Simulation summary

Calculations on BaSn2 in No. 164 with r2SCAN meta-GGA yield a −Re(ε)/Im(ε) at a wavelength of 250 nm of 0.82, a reflectivity at 250 nm of 60 % and a light transmittance τv of a layer of thickness 10 nm under daylight illumination of 21 %.